r²SCAN predicts that Y4TaN5 [I4] has a conventional cell volume of 273.8 Å³, a number of formula units Z of 2 and a volume per atom of 13.69 Å³.
r2SCAN+rVV10 predicts that TlGdS$_{2}$ [R-3m] has a conventional cell volume (hexagonal axes, Z = 3) of 315.4 Å³ and a volume per atom of 26.28 Å³.
HSE06 gives BaSi$_{7}$P$_{10}$ [P1] a conventional cell volume (Z = 1) of 368.1 Å³.
vdW-DF2 predicts that P [R-3m] has a conventional cell volume (hexagonal axes, 24 atoms) of 711.2 Å³.
PBEsol gives In$_{2}$AlSb$_{3}$ [P3m1] a conventional cell volume (6 atoms) of 196.7 Å³.
HSE06 predicts that AuPdSn [F-43m] has a conventional cell volume (Z = 4) of 250.7 Å³.
MACE-MPA-0+D3(BJ) (machine-learned potential) gives Ca$_{2}$LaInSe$_{2}$S$_{2}$ [P2/m] a conventional cell volume of 208.5 Å³, a number of formula units Z of 1 and a volume per atom of 26.07 Å³.
HSE06 gives Sn$_{2}$CSi [R3m] a conventional cell volume (hexagonal axes) of 466.2 Å³ and a number of formula units Z of 6.
r²SCAN gives K$_{3}$RuO$_{3}$ [Cmcm] a conventional cell volume (28 atoms) of 552.2 Å³.
PBEsol predicts that PdCo2 [I4/mcm] has a conventional cell volume (12 atoms) of 157.5 Å³.
r2SCAN+rVV10 predicts that ScTaPt2Sn2 [I-42d] has a conventional cell volume (24 atoms) of 493.0 Å³.
PET-MAD-S 1.6+D3(BJ) (machine-learned potential) gives ScAl$_{3}$N$_{4}$ [R3m] a conventional cell volume (hexagonal axes) of 270.9 Å³, a number of atoms in the cell of 24 and a volume per atom of 11.29 Å³.
r²SCAN predicts that Li3NbO4 [I-43m] has a conventional cell volume (Z = 8) of 591.9 Å³.
HSE06 predicts that AuAlTi2O6 [P4/mmm] has a conventional cell volume of 108.9 Å³, a number of atoms in the cell of 10 and a volume per atom of 10.89 Å³.
PBEsol gives ScIr$_{2}$Si$_{2}$ [I4/mmm] a conventional cell volume of 154.4 Å³ and a number of formula units Z of 2.
MACE-MPA-0 (machine-learned potential) predicts that LaSc2In3 [P4/mmm] has a conventional cell volume of 152.0 Å³ and a number of atoms in the cell of 6.